compound, symmetry, case, method, remark, result
TaAu3, Pmmn, -, PET-OMat-S (machine-learned potential), -, "Voigt–Reuss–Hill shear modulus 54.63 GPa; VRH-averaged elastic modulus E 147.9 GPa; ν_VRH 0.353; longitudinal acoustic velocity (polycrystalline average) 3.644 km/s; speed of sound (shear waves, polycrystal) 1.736 km/s; elastic Debye temperature θD 223.2 K"
Cs2MnSnBr6, No. 225, -, r2SCAN + spin-orbit coupling, -, magnetocrystalline anisotropy constant -0.010 MJ/m³; magnetic anisotropy energy (MAE) -0.022 meV per magnetic atom
HfSiS, No. 129, -, DFT-r2SCAN, "may be too low, without LO-TO splitting", phonon cutoff frequency 417 cm⁻¹
Ru6Ga5Al, No. 65, -, DFT-r2SCAN, -, reflectance (λ = 450 nm) 44 %; reflectance (λ = 550 nm) 28 %; reflectance (λ = 633 nm) 32 %; reflectance (λ = 650 nm) 42 %
HfIrPdGa, No. 119, -, DFT-r2SCAN, -, interband contribution to ε2 at 0.5 eV 35; interband contribution to ε2 at 0.75 eV 40; interband contribution to ε2 at 1 eV 28; interband contribution to ε2 at 1.25 eV 26; interband contribution to ε2 at 1.5 eV 33; interband contribution to ε2 at 2 eV 28
Ge3Sn, No. 160, -, optB86b-vdW, -, DOS within ~0.2 eV of EF 0.068 states/eV per atom
Ag2TeS3, No. 9, "Ag_Te defect, under the most favorable growth conditions for the defect", r2SCAN with HSE06 band edges, -, ΔEf(q = -3) with the Fermi energy at the VBM 5.69 eV
InAlSeS, Cm, -, DFT-PBEsol, -, DOS within ~0.4 eV of EF 0.088 states/eV per atom
Pd3Pt2Sn2, C2/m, 119Sn Mössbauer spectrum, DFT-r2SCAN, -, Sn IS vs. CaSnO3 or SnO2 1.40 mm/s; Mössbauer quadrupole splitting of tin -0.63 mm/s; Vzz(Sn) 7.58 ×10²¹ V/m²; Sn-site field-gradient asymmetry parameter 0.09
Rb2AlBS4, No. 70, -, r2SCAN+rVV10, -, energy above the ground-state hull 77 meV per atom; atomisation energy per atom 4.20 eV per atom; density 2.73 g/cm³
AgMnTaS4, Imma, -, DFT-r2SCAN, -, Drude plasma frequency 1.87 eV; Fermi-surface rms average of vF 3.45 ×10⁵ m/s; resistivity–mean free path product (ρλ) 52.5 ×10⁻¹⁶ Ω m²; plasma frequency along the direction where it is lowest 1.58 eV; maximum plasma frequency 2.31 eV; ρλ product along the best axis 36.9 ×10⁻¹⁶ Ω m²
NaNi(SO4)F, C2/c, -, r2SCAN+U, -, B/G 2.12; longitudinal sound velocity 5.83 km/s; transverse speed of sound 3.14 km/s; mean acoustic wave velocity 3.50 km/s; Debye temperature 464 K; amorphous limit of the lattice thermal conductivity 1.3 W/(m·K)
LaGa2 deposited on BP (001), -, -, DFT-r2SCAN, -, interfacial energy γ 0.50 J m-2
BaMgTe2O7, No. 40, -, DFT-r2SCAN, -, one-dimensional rms displacement of Ba atoms at 0 K 0.038 Å; one-dimensional rms displacement of Mg atoms at 0 K 0.050 Å; one-dimensional rms displacement of Te atoms at 0 K 0.031 Å; one-dimensional rms displacement of O atoms at 0 K 0.058 Å
Li2AgAsS4, I-42m, +4.5% biaxial strain in the (100) plane, HSE03+SOC, -, theoretical bandgap energy 2.27 eV
Ta4SiSe8, F-43m, -, DFT-r2SCAN, -, density 8.17 g/cm³